RbNiRuCl6 (P312) / r2SCAN+U+rVV10 / E_above_hull: 50 meV atom⁻¹ / mass per unit volume: 3.15 g/cm^3
Ce(AsO4)F (Pnma) / r2SCAN+SOC / intrinsic thermopower at 900 K with a scattering rate proportional to the density of states: 959 μV/K
BaYAgSe2S (Cmcm), for T = 300 K / r2SCAN+rVV10 / median phonon mean free path for heat conduction: 30 nm / thermal-conductivity-weighted median phonon group velocity: 2.0 km s⁻¹ / median lifetime of heat-carrying phonons: 14 ps
Ba2InO3F (P4/nmm), point defect In_Ba, Wyckoff 2c, x = 0.25, y = 0.25, z = 0.38, in the chemical potential limit that most favors the defect / r2SCAN with HSE06 band edges (remark: further charges may be stable) / formation energy (charge +1, Fermi level at VBM): -1.01 eV / formation energy (charge 0, Fermi level at VBM): 1.24 eV / formation energy (charge -1, Fermi level at VBM): 3.29 eV
hafnium dioxide (Pca21), point defect La_Hf / r2SCAN with HSE06 band edges / photoluminescence linewidth at 300 K for recombination of a conduction-band electron with the defect in charge state 0: 0.68 eV
Ca2MgCr2O8·2H2O (P-1) / DFT-HSE06 / calculated minimum vertical gap between the valence and conduction bands: 2.43 eV
ordered AlAs0.2Sb0.8 (R3m), +1.5% [0001]/[11-20] shear strain / DFT-PBEsol (remark: without LO-TO splitting) / highest optical phonon frequency at Γ: 353 cm^-1
Sr3AuZn (Pmmn) / DFT-r2SCAN / Au 5d PDOS per atom integrated over occupied states: 9.9 / occupied Au 5d band centre relative to EF: -4.72 eV / Zn 3d PDOS per atom integrated over occupied states: 10 / occupied Zn 3d band centre relative to EF: -7.40 eV